Simulation summary

1. BaSrAu3Ge4As (No. 25): PBEsol (remark: without LO-TO splitting) highest phonon wavenumber at q = 0 (without LO–TO splitting) 194 cm⁻¹
2. In3GaSe2S2 (No. 8), at a pressure of 1.5 GPa: PET-OMAD-S+D3(BJ) (machine-learned potential) (remark: doubtful: it relaxed to a cell whose proportions differ from the given one's by over 8%; without LO-TO splitting) highest phonon wavenumber at q = 0 (without LO–TO splitting) 297 cm⁻¹
3. Rh5InAl4 (No. 123): PBEsol (remark: without LO-TO splitting) highest phonon wavenumber at q = 0 (without LO–TO splitting) 403 cm⁻¹
4. YRhIn2 (No. 63): HSE06 (remark: without LO-TO splitting) highest phonon wavenumber at q = 0 (without LO–TO splitting) 178 cm⁻¹
5. FeSi2 (No. 123), ε_biax = -2.4% in the (001) plane, all other strains zero: SG4 (remark: without LO-TO splitting) highest phonon wavenumber at q = 0 (without LO–TO splitting) 577 cm⁻¹
6. Ta3P5 (Cmcm): r2SCAN (remark: without LO-TO splitting) highest phonon wavenumber at q = 0 (without LO–TO splitting) 417 cm⁻¹
7. Ga2AlP2As (No. 119), at a pressure of 2 GPa: r2SCAN (remark: without LO-TO splitting) highest phonon wavenumber at q = 0 (without LO–TO splitting) 449 cm⁻¹
8. Cd3Hg2S4Te (Imm2), -3% biaxial strain in the (100) plane: PET-MAD-S 1.6 (machine-learned potential) (remark: without LO-TO splitting) highest phonon wavenumber at q = 0 (without LO–TO splitting) 284 cm⁻¹
9. AuCu4Pd (No. 216): HSE06 (remark: without LO-TO splitting) highest phonon wavenumber at q = 0 (without LO–TO splitting) 336 cm⁻¹
10. NaBa3PdO6 (No. 167): r2SCAN (remark: without LO-TO splitting) highest phonon wavenumber at q = 0 (without LO–TO splitting) 541 cm⁻¹
11. Ga3Al2P2Sb3 (No. 160): MACE-MPA-0 (machine-learned potential) (remark: without LO-TO splitting) highest phonon wavenumber at q = 0 (without LO–TO splitting) 357 cm⁻¹
12. ScRuZn2 (No. 139): PET-OMAD-S (machine-learned potential) (remark: without LO-TO splitting) highest phonon wavenumber at q = 0 (without LO–TO splitting) 278 cm⁻¹
13. Sn5Si7 (No. 8), at a pressure of 1.5 GPa: r2SCAN (remark: without LO-TO splitting) highest phonon wavenumber at q = 0 (without LO–TO splitting) 489 cm⁻¹
14. Ni2Ga2Al (No. 164), ε_biax = -0.5% in the (0001) plane: r2SCAN (remark: without LO-TO splitting) highest phonon wavenumber at q = 0 (without LO–TO splitting) 369 cm⁻¹
15. BaZn2Bi2 (No. 164): BEEF-vdW (remark: without LO-TO splitting) highest phonon wavenumber at q = 0 (without LO–TO splitting) 122 cm⁻¹
16. PbCd2Hg2Se5 (No. 119): r2SCAN (remark: without LO-TO splitting) highest phonon wavenumber at q = 0 (without LO–TO splitting) 181 cm⁻¹
17. Sm2Rh6BC (Fm-3m): MACE-MPA-0 (machine-learned potential) (remark: without LO-TO splitting) highest phonon wavenumber at q = 0 (without LO–TO splitting) 501 cm⁻¹
18. CaZnAl (No. 216): HSE06 (remark: without LO-TO splitting) highest phonon wavenumber at q = 0 (without LO–TO splitting) 215 cm⁻¹
19. SrAuGe3 (No. 107): HSE06 (remark: without LO-TO splitting) highest phonon wavenumber at q = 0 (without LO–TO splitting) 222 cm⁻¹
20. Sn3Si6C (No. 44), ε_biax = +1% in the (001) plane: PET-OMat-S (machine-learned potential) (remark: without LO-TO splitting) highest phonon wavenumber at q = 0 (without LO–TO splitting) 465 cm⁻¹
21. BaLa2O4 (Cmcm): r2SCAN (remark: without LO-TO splitting) highest phonon wavenumber at q = 0 (without LO–TO splitting) 516 cm⁻¹
22. BeCdSn2SbAs3 (Cm): SevenNet-0 (machine-learned potential) (remark: without LO-TO splitting) highest phonon wavenumber at q = 0 (without LO–TO splitting) 429 cm⁻¹
23. LuHBr (No. 166), in the unit cell of LuHCl: rVV10 (remark: without LO-TO splitting) highest phonon wavenumber at q = 0 (without LO–TO splitting) 1174 cm⁻¹
24. In2Te5 (C2/m), +1.5% uniaxial strain along [010]: HSE06+D3(BJ) (remark: without LO-TO splitting) highest phonon wavenumber at q = 0 (without LO–TO splitting) 210 cm⁻¹